DFT results

compound & space group & system & method & remark & result & measured \\
\hline
IrNi4 & I4/m & - & N12 & - & density of electronic states g(E) within roughly 0.2 eV on either side of the Fermi level 1.757 states/eV per atom; spin polarisation in the vicinity of the Fermi level 0.60 %; largest single-site spin moment (m_max) 0.262 μB & - \\
Ba3HfF10 & Cmcm, #63 & vacancy on the F sublattice, site 8f at 0 0.4 0.04 & r2SCAN with HSE06 band edges & - & no-phonon line energy for hole trapping by the defect in charge state 0 7.54 eV; lattice relaxation energy for hole capture by the 0 charge state 1.99 eV; mean phonon energy ħω for hole capture at q = 0 38 meV; lower-bound estimate of the Huang–Rhys parameter S for hole trapping in charge state 0 53.2; classical hole capture barrier (q = 0) 3.85 eV; PL peak position for radiative hole capture by the 0 charge state 5.54 eV & - \\
Ba2TbNbO6 & I4/m, #87 & - & HSE06 & 4f levels left out & calculated smallest direct band-gap energy E_g,dir 4.60 eV & - \\
Sr2NiRh3Sn4 & P-4m2, #115 & - & r²SCAN & - & g(E_F) 0.67 per eV per atom & - \\
Ba3Pd4Sb4 & C2/m, #12 & - & r2SCAN+rVV10 & - & imaginary part of the interband dielectric function at 3 eV 7.9; imaginary part of the interband dielectric function at 5 eV 6.8 & - \\
Zr2CBi & R-3m & - & r²SCAN & - & Bi-site V_zz -56.5 ×10²¹ V/m²; (V_xx − V_yy)/V_zz at the Bi site 0.00; magnitude of e²qQ/h at the Bi site 576 MHz; frequency of the uppermost Bi NQR line 96.0 MHz & - \\
Li2O & Fm-3m, #225 & +4.5% uniaxial strain along [001] & r²SCAN & - & static dielectric constant ε_0 7.6 & unstrained Li2O (Fm-3m): static permittivity 8.8 (polycrystal, 298 K) \\
Mg(0001)/B6O(01-12), lattice match 2 & - & - & r2SCAN+rVV10 with HSE06 band edges & this method failed a lab check: a barrier's change between two metals on one substrate & n-type barrier height 0.973 eV; p-type barrier height 1.83 eV & - \\
Ni69Mg12Si19 metallic glass & - & - & r²SCAN & a learned potential made the glass & harmonic specific heat at 100 K 0.254 J g⁻¹ K⁻¹; harmonic specific heat at 150 K 0.353 J g⁻¹ K⁻¹; harmonic specific heat at 200 K 0.408 J g⁻¹ K⁻¹; harmonic specific heat at 250 K 0.440 J g⁻¹ K⁻¹; harmonic specific heat at 300 K 0.460 J g⁻¹ K⁻¹; harmonic specific heat at 400 K 0.481 J g⁻¹ K⁻¹ & - \\
Y2Rh3PtIn2 & P3m1, #156 & - & r²SCAN & - & (ρλ)_max (worst transport axis) 21.0 ×10⁻¹⁶ Ω m² & - \\
Sc6RhCu5 & Cmmm, #65 & - & r²SCAN & - & dip position in the reflection spectrum 480 nm; reflectance at the dip minimum 29 % & - \\
NiSbP & P21/c, #14 & - & r²SCAN & - & imaginary part of the interband dielectric function at 0.5 eV 32; imaginary part of the interband dielectric function at 0.75 eV 21; imaginary part of the interband dielectric function at 1 eV 20; imaginary part of the interband dielectric function at 1.25 eV 25; imaginary part of the interband dielectric function at 1.5 eV 27; imaginary part of the interband dielectric function at 2 eV 34 & - \\
ordered Sn0.25Ge0.125Si0.625 & R3m, #160 & - & PET-OMat-S (machine-learned potential) & - & wavenumber of the lowest-lying optical phonon at the Brillouin zone centre (negative if imaginary) 44.79 cm^-1 & - \\
BaY2S3 & P-3m1, #164 & - & r²SCAN & - & shear modulus μ 44.7 GPa; elastic modulus 112 GPa; transverse contraction ratio 0.26; crystal density 4.70 g/cc; bulk modulus 76.5 GPa; A^U 1.3 & - \\
grumiplucite (Bi2HgS4) & - & - & r2SCAN + spin-orbit coupling & The undoped crystal's own electrons and holes change the coefficient by 10 μV/K or more up to 10¹⁸ per cm³ at 900 K, and the second set's often at heavier doping and lower temperature too. Those values hang on the gap, and on giving electrons and holes the same relaxation time. r2SCAN usually makes a gap too narrow. HSE06 gives these bands a gap of 1.35 eV & intrinsic electron or hole concentration at 600 K 2.6e+15 cm^-3; intrinsic electron or hole concentration at 900 K 1.9e+17 cm^-3 & - \\
Cs4PaSe4 & I-42m, #121 & - & r2SCAN+rVV10 & - & n-type DOS effective mass 20 m_e; effective density of states for electrons at T = 300 K 2.2e+21 cm^-3; energy distance to the next-lowest conduction band with the same spin orientation 0.00 eV; separation between the spin-up and spin-down conduction band minima 0.56 eV; hole effective mass m_p* 27 m_e; density of states effective mass of holes 12 m_e & - \\
Ni2ZnAs2 & I4/mmm & - & r2SCAN+rVV10 & - & crystal density 7.55 g/cc; energy relative to competing phases 145 meV atom⁻¹; cohesive energy of the solid 3.66 eV atom⁻¹; density of states at the Fermi level 0.39 per eV per atom & - \\
Sr3TeS2 & Immm, #71 & - & r2SCAN+rVV10 & - & K_0 46 GPa & - \\
BaVCoP2 & I-4m2, #119 & at 3 GPa & PBEsol & - & density of electronic states g(E) within roughly 0.2 eV on either side of the Fermi level 0.881 states/eV per atom; spin polarisation in the vicinity of the Fermi level 28.75 %; largest single-site spin moment (m_max) 0.334 μB & - \\
ordered CaSe0.2S0.8 & C2/m, #12 & conduction electrons & r2SCAN + spin-orbit coupling & - & Seebeck coefficient at 300 K and a carrier concentration of 1e+18 cm⁻³ -502 μV K⁻¹; Seebeck coefficient at 300 K and a carrier concentration of 1e+19 cm⁻³ -306 μV K⁻¹; Seebeck coefficient at 300 K and a carrier concentration of 1e+20 cm⁻³ -129 μV K⁻¹; Seebeck coefficient at 300 K and a carrier concentration of 1e+21 cm⁻³ -35 μV K⁻¹ & - \\
C6H6O7 & P212121, #19 & at 0.5 GPa & LDA & doubtful & effective mass of electrons 5.83 m_e & - \\
Sr2RhTaO6 & I4/m & O vacancy, site 8h at 0.22 0.29 0, in the growth that favours it most & r2SCAN with HSE06 band edges & further charges may be stable & formation energy (E_F = E_g/2) 2.52 eV & - \\
LuCo2 & I41/amd, #141 & - & HISS & - & density of electronic states g(E) within roughly 0.4 eV on either side of the Fermi level 0.477 states/eV per atom; spin polarisation in the vicinity of the Fermi level -56.55 %; largest single-site spin moment (m_max) 1.494 μB & - \\
film of LiI(100) on PbS(100) & - & - & r2SCAN+rVV10 with HSE06 band edges & - & VBM of the film relative to the substrate -0.873 eV; CBM of the film relative to the substrate 3.65 eV & - \\